r²SCAN gives GdNiGa4 (Cmcm) an electron occupation of the 4s subshell per gallium atom of 1.1, a DOS-weighted average of E − E_F over occupied Ga 4s states of -6.59 eV, an electron occupation of the 4p subshell per gallium atom of 2.1 and a DOS-weighted average of E − E_F over occupied Ga 4p states of -3.70 eV.

r²SCAN+rVV10 predicts that amorphous zinc germanium tungsten oxide (Ge/(Zn+Ge+W) = 0.3, W/(Zn+Ge+W) = 0.16) (remark: a learned potential made the glass) has an average Z*(Ge) of 3.44 e, an average Z*(O) of -1.90 e, an average Z*(W) of 5.24 e and an average Z*(Zn) of 2.23 e.